Simulation summary

strontium orthogermanate (space group I4/mmm) by PET-MAD-S 1.6 (machine-learned potential) → volume of the unit cell 182.1 Å³, number of formula units Z 2, volume per atom 13.01 Å³
C2N2Te3 (space group Pnma) by r²SCAN+rVV10 → unit cell volume (28 atoms) 706.6 Å³
Bi1 Na1 O6 Sn1 Sr1 (space group F-43m) by PBEsol → unit cell volume (40 atoms) 554.1 Å³
O6 Rb1 Te2 (space group Fd-3m) by r2SCAN → cell volume (Z = 8) 1120 Å³
Mo1 Ti1 (space group Cmmm) by PBEsol → unit cell volume 61.58 Å³, number of atoms in the cell 4
Ag1 In1 Sn8 (space group C222) by HSE06 → volume of the conventional unit cell (Z = 2) 536.8 Å³, volume per atom 26.84 Å³
Mo2SSe3 (space group Imm2) by r²SCAN+D3(BJ) → unit-cell volume 475.6 Å³, number of formula units Z 4
Cs1 I8 Rb3 (space group Cm) by PBEsol → unit cell volume 1211 Å³, number of formula units Z 2